## trigonal Fe1 H8 Mg2 Sr1 (P-3m1, No. 164)
DFT-PBE results
density: 2.89 g/cc
signed distance to the hull of all other phases (positive above): -23 meV/atom
crystal binding energy relative to isolated atoms: 2.69 eV/atom